Calculated properties

FrCuS (space group Cmcm) by r²SCAN+rVV10 → Cu 3d PDOS per atom integrated over occupied states 9.7, occupied Cu 3d band centre relative to the VBM -2.16 eV, S 3p PDOS per atom integrated over occupied states 5.1, occupied S 3p band centre relative to the VBM -2.73 eV
YMn2AlO2(BO3)2 (space group Pc) by r²SCAN+U → Y 4d PDOS per atom integrated over occupied states 1.2, occupied Y 4d band centre relative to the VBM -4.51 eV, Mn 3d PDOS per atom integrated over occupied states 5.2, occupied Mn 3d band centre relative to the VBM -2.52 eV, Al 3p PDOS per atom integrated over occupied states 0.7, occupied Al 3p band centre relative to the VBM -5.31 eV